DFT results

Rb2CaHfTe4 in P2/m; r2SCAN+rVV10; energy above hull: 19 meV/atom; cohesive energy: 3.92 eV/atom; density: 5.27 g/cm³; formation energy with spin-orbit coupling: -1.342 eV/atom
trigonal Ga2InRbI8 in P-3; r2SCAN+rVV10; energy above hull: 31 meV/atom; cohesive energy: 2.51 eV/atom; density: 4.29 g/cm³; formation energy with spin-orbit coupling: -0.736 eV/atom
Tl2Al2Sb2O7 in P-3m1; r2SCAN; energy above hull: 12 meV/atom; cohesive energy: 4.79 eV/atom; density: 5.82 g/cm³; formation energy with spin-orbit coupling: -1.966 eV/atom
rhombohedral Li2BH6N in R-3; r2SCAN; energy above hull: 17 meV/atom; cohesive energy: 3.27 eV/atom; density: 0.84 g/cm³